r2SCAN run on intermetallic YPdGa2 [Cmcm] finished: mean atomic volume = 18.3 Å^3/atom
r²SCAN+U run on Co8AlB15O32 [P1] finished: mean atomic volume = 8.1 Å^3/atom